First-principles data

Ni5Pt6Zn [Cmmm] was studied in r2SCAN, where its DOS at the Fermi level equals 0.81 per eV per atom.
Within HSE06 + SOC, negative charge carriers (e⁻) in spinel HgIn2S4 is found to have a maximum S²σ/τ at 300 K of 1.3 ×10¹⁰ W/(m K² s), a maximum S²σ/τ at 600 K of 3.5 ×10¹⁰ W/(m K² s) and a maximum S²σ/τ at 900 K of 6.3 ×10¹⁰ W/(m K² s).
Within r2SCAN, Ga3MnRh4 [No. 47] is found to have a Mn 3d partial density of states at the Fermi level per eV per Mn atom of 0.20, a Rh 4d partial density of states at the Fermi level per eV per Rh atom of 0.23, a Ga 4s partial density of states at the Fermi level per eV per Ga atom of 0.011 and a Ga 4p partial density of states at the Fermi level per eV per Ga atom of 0.089.
Within r2SCAN, MnNb2 [No. 139] is found to have a C11 of 346 GPa, a C12 of 146 GPa, a C13 of 149 GPa, a C33 of 307 GPa, a C44 of 71.3 GPa and a C66 of 56.4 GPa.
Within r2SCAN, CGa2OSc6 [No. 123] is found to have a B0 of 109 GPa.
Within r2SCAN, FeS5U2 [No. 15] (T = 300 K) is found to have a frequency below which phonons contribute 50% of κL in 100 nm grains of 45 1/cm and a frequency below which phonons contribute 90% of κL in 100 nm grains of 132 1/cm.
LiMnOSb [No. 51] (with the lattice vectors of LiMnAsO) was studied in r2SCAN, where its density of states within about 0.4 eV of the Fermi energy equals 0.160 states/eV per atom and its maximum local spin moment equals 3.056 μ_B.
Within revPBE, HoPt3 [No. 221] is found to have a formation energy per atom of -1.01 eV atom⁻¹.
Within r2SCAN+rVV10, Ca6Se5 [C2/m] (at 600 K) is found to have a third-order force as a percentage of the second-order force for classical thermal displacements of 27 and a percentage contribution of four-phonon processes to the scattering of heat-carrying phonons of 13.
Within r2SCAN+rVV10 with HSE06 band edges, Co substituting for Al (Co_Al) in Al3As5Ba3 [No. 167] (18e site (0.27, 0, 0.25)) is found to have a PL FWHM (300 K, hole capture, initial charge -2) of 0.31 eV.
Within r2SCAN, AgCu3 [No. 12] is found to have a bulk resistivity times mean free path along the axis where the product is largest of 9.03 ×10⁻¹⁶ Ω m².
O4SiSr2 [No. 70] was studied in PBEsol, where its wavenumber of the lowest-lying optical phonon at the Brillouin zone centre (negative if imaginary) equals 67.40 1/cm, its ⟨ε∞⟩ equals 3.131, its direction-averaged lattice contribution to the thermal conductivity at 300 K equals 4.422 W m⁻¹ K⁻¹, its lattice thermal conductivity (κxx + κyy + κzz)/3 at 300 K with one isotope per element equals 4.443 W m⁻¹ K⁻¹ and its directionally averaged long-wavelength refractive index equals 1.769. Experimentally, O4SiSr2 (phase not stated) has a refractive index of 1.727 (at 656.3 nm, middle principal value).